Calculated properties

Crystal & Space group & Method & Remark & Calculated E_g [eV] \\
\hline
MgN2SrZn & #107 & DFT-PBEsol & doubtful: the gap is so narrow that the bands may be crossed or inverted & 0.03 \\